DFT results

1. Cd3S2Se in C2/c: r²SCAN cell volume V 508.1 Å³, number of formula units Z 4, volume per atom 21.17 Å³
2. HfCo4As2 in P4_2/mnm: r²SCAN cell volume V (14 atoms) 184.1 Å³
3. VNbCN in R3m: r²SCAN cell volume V (hexagonal axes, Z = 3) 119.9 Å³
4. InAlSb2 in Pmmn: r²SCAN cell volume V 202.6 Å³, number of formula units Z 2, volume per atom 25.32 Å³
5. rhombohedral CuFeO2: r²SCAN+D4 cell volume V (hexagonal axes) 134.6 Å³, number of formula units Z 3, volume per atom 11.22 Å³
6. Zr2MoPd in P4/mmm: r²SCAN+SOC cell volume V 74.09 Å³, number of atoms in the cell 4, volume per atom 18.52 Å³
7. Ti4PtNiAl6 in Imm2: GGA-PBEsol cell volume V 356.9 Å³, number of atoms in the cell 24
8. In3AlP2As2 in Cmm2: DFT-LDA cell volume V 397.0 Å³, number of atoms in the cell 16, volume per atom 24.81 Å³
9. CoSn2O2F3 in Pc: r²SCAN+U+rVV10 cell volume V 463.4 Å³, number of formula units Z 4
10. CdInPSe in R3m: r²SCAN+SOC cell volume V (hexagonal axes, 12 atoms) 325.7 Å³, volume per atom 27.14 Å³
11. AlCu in P-6m2: SevenNet-l3i5 (machine-learned potential) cell volume V (Z = 1) 26.95 Å³, volume per atom 13.48 Å³
12. Sc2Ni2Zn in Immm: r²SCAN cell volume V (Z = 2) 156.5 Å³
13. WSiO4 in P-42_1m: TPSS cell volume V 113.0 Å³, number of formula units Z 2, volume per atom 9.420 Å³
14. Li2BaSiSTeSe2 in Cm: HSE cell volume V (16 atoms) 416.1 Å³
15. cubic BaF2 in Fm-3m: GGA-PBE cell volume V 243.8 Å³, number of atoms in the cell 12
16. CaMgSb in I4/mmm: r²SCAN cell volume V (12 atoms) 320.5 Å³, volume per atom 26.71 Å³